Computed values

CdPb3Sn2S6 (Pm), at 6 GPa | DFT (PBEsol) | longest Sn–X distance (X = first-shell neighbor): 2.887 Å | volumetric strain: -8.329 %